Cu3TeS3Cl (R3m), (11-20) surface, ending in CuTeSCl over Cu, from the bulk band edges / HSE06 / surface electron affinity 4.25 eV
CdAt2, sheet / TPSS / electron affinity 3.73 eV
orthorhombic LiO(001) (Pnma), d_slab = 12.3 Å / PBEsol / surface electron affinity 2.36 eV
orthorhombic Ba5ZrN4F2(010) (Amm2), outermost layer F, subsurface 2 Ba, from the bulk band edges / r2SCAN (remark: The ionisation energy lies outside the usual range, so it may be wrong) / surface electron affinity 0.22 eV
cubic PtAsP(110) (P213), outermost layer As, subsurface Pt2AsP, from the bulk band edges / HSE06 / surface electron affinity 4.19 eV
CuGaTeSe (Cc), (11-1) surface, ending in Te over Ga, from the bulk band edges / HSE06 / surface electron affinity 3.87 eV
orthorhombic ordered BaSe0.8S0.2(105) (Immm), outermost layer Ba5Se4S, subsurface Ba5Se4S, from the bulk band edges / HSE06 / surface electron affinity 2.06 eV
monoclinic ordered Rb0.5Li0.5F(110) (C2/c), outermost layer LiF, subsurface RbF, from the bulk band edges / r2SCAN / surface electron affinity 0.39 eV